Task: estimate the r2SCAN+rVV10 result for a (0001)-oriented Zr3Li5Se8 surface (space group R-3m).
Answer: specific surface energy 0.51 J m⁻²